DFT results

[HSE06] TlGdZnSe3 (space group Cmcm): calculated band gap = 2.69 eV
[r²SCAN+rVV10 shifted to the HSE06 gap] monoclinic Zr₂TiS₆ (space group C2/m, No. 12): refractive index at long wavelengths = 3.07, electronic permittivity = 9.45, refractive index at 589 nm = 4.03, birefringence at long wavelengths = 0.502, birefringence at 589 nm = 0.797, onset of direct absorption at 1 per μm = 1.64 eV
[r²SCAN+rVV10] C17H23NO4 (space group P1): hole mass (at 5° from [110]) = 14 m_e
[r²SCAN shifted to the HSE06 gap] cubic Nb₂F₅ (space group Im3̄m, No. 229): refractive index at long wavelengths = 2.47, electronic permittivity = 6.08, refractive index at 589 nm = 1.64, onset of direct absorption at 1 per μm = 1.84 eV, calculated onset above band gap = 0.92 eV, onset of direct absorption at 10 per μm = 1.84 eV
[r²SCAN+rVV10] R-3m NaLuS2(10-14) on Pm-3m BaSnO3(110): work of separation = 0.96 J/m², shortest distance across = 2.12 Å, interface dipole = 0.28 eV
[r2SCAN] orthorhombic Ca₂ThH₈ (space group Immm, No. 71): mean Bader basin volume (Ca) = 12.8 Å³, mean Bader basin volume (Th) = 19.6 Å³, mean Bader basin volume (H) = 8.9 Å³
[HSE06] AuCrF6 (space group R-3): calculated least direct gap = 2.36 eV, calculated band gap with spin-orbit coupling = 2.35 eV
[r²SCAN+rVV10] ε-Ni₃N(0001) on cubic NiAl(110): work of separation = 4.07 J/m², shortest distance across = 2.27 Å, contact potential = 0.331 eV
[r²SCAN+rVV10 shifted to the HSE06 gap] monoclinic Rb₂Sc₂HfTe₆ (space group C2/m, No. 12): calculated onset above band gap = 0.66 eV, onset of direct absorption at 10 per μm = 1.91 eV, direct absorption at 589 nm = 15 per μm, efficiency of an ideal solar cell 0.5 μm thick by direct absorption = 14.8 %
[HSE06] tetragonal TiPtHg (space group P4/nmm, No. 129): density of states within about 0.2 eV of the Fermi level = 0.492 states/eV per atom
[r²SCAN shifted to the HSE06 gap] monoclinic Ra₂CmF₈ (space group C2/m, No. 12): refractive index at long wavelengths = 1.68, electronic permittivity = 2.84, refractive index at 589 nm = 1.79, birefringence at long wavelengths = 0.056, birefringence at 589 nm = 0.084, onset of direct absorption at 1 per μm = 2.20 eV
[r2SCAN] Ca2CuIn3 (space group Cm): energy of formation = -0.46 eV/atom
[r2SCAN] tetragonal Y₂Ni₃PdAs₄ (space group P4̄m2, No. 115): permittivity at 633 nm (ε1) = 1.4, permittivity at 633 nm (ε2) = 16
[HSE06 with spin–orbit coupling] rhombohedral Ca₂ZrSnO₆ (space group R3, No. 146), p-type conduction (remark: The holes are so heavy that they may hop rather than move in bands, which the calculation assumes): Seebeck coefficient at 300 K (doping 1e+18 per cm³) = 815 μV/K, Seebeck coefficient at 300 K (doping 1e+19 per cm³) = 616 μV/K, Seebeck coefficient at 300 K (doping 1e+20 per cm³) = 418 μV/K, Seebeck coefficient at 300 K (doping 1e+21 per cm³) = 223 μV/K
[RPA on RPBE's orbitals, for r²SCAN+rVV10's lowest face] tetragonal TaMo₂ (space group I4/mmm, No. 139): surface energy by the RPA = 3.30 J/m²
[r²SCAN+U] Ba2MnCmO6 (space group Fm-3m): volume = 14.2 Å³/atom
[r²SCAN+rVV10 with HSE06 band edges] tetragonal AgCd₂GaSe₄ (space group I4̄2m, No. 121), Mg dopant on a Ga site, in the growth that favours it most (remark: further charges may be stable): formation energy with Fermi level in mid gap = 0.58 eV
[r2SCAN] tetragonal CrMn₂Rh (space group P4/mmm, No. 123): net moment = 1.17 μB/atom
[r2SCAN] HfZrRh (space group P4/mmm): energy of formation = -0.62 eV/atom
[r²SCANh] triclinic Tl₂Cd₃₁Be₇S₄₀ (space group P1, No. 1): density = 4.70 g/cm³
[HSE06] Hg2PoTe (space group P4/mmm), +2% uniaxial strain along [110]: volume = 29.5 Å³/atom
[PET-OMat-S (machine-learned potential)] InGaSb2 (space group R3m): volume = 33.3 Å³/atom
[r2SCAN] MgRh2SnO6 (space group R3): vibrational free energy (50 K) = 74 meV/atom, vibrational free energy (100 K) = 73 meV/atom, vibrational free energy (200 K) = 67 meV/atom, vibrational free energy (298 K) = 54 meV/atom, vibrational free energy (600 K) = -20 meV/atom, vibrational free energy (1000 K) = -173 meV/atom
[r²SCAN and r²SCAN+rVV10] cubic Sm₃Au₃Sb₄ (space group I4̄3d, No. 220): static permittivity = 28.9